Computed values

trifluorosulfonium tetrafluoroborate [Pnma, No. 62] / the Bethe-Salpeter equation for an X-ray absorption spectrum (on r²SCAN's bands) / cross-section at the first peak of the S K edge by the Bethe-Salpeter equation: 1.43 Mb